Calculated properties

[r2SCAN+rVV10] Hg2CrF2 in P4/mbm, #127: net magnetisation per formula unit = 0.00 Bohr magnetons